First-principles data

IrLa3 (Pnma, #62), neutral vacant Ir site, Ir-rich chemical potentials / DFT-r2SCAN / unrelaxed formation energy: 2.56 eV / change of net moment: -0.5 μB
Ba3ZnNb2O9 (P-3m1), neutral Nb vacancy, Nb-rich / DFT-r2SCAN / unrelaxed formation energy: 18.52 eV / change of net moment: 1 μB
Bi2(SeO3)3 (P21/c), neutral O vacancy, site 4e at 0.41 0.56 0.34, O-rich / DFT-r2SCAN / unrelaxed formation energy: 2.89 eV / change of net moment: 0.0 μB
Pd3Te2 (Cmcm, #63), neutral vacant Te site, 4a site (0, 0, 0), Te-rich conditions / DFT-r2SCAN / unrelaxed formation energy: 1.79 eV / change of net moment: 0.0 μB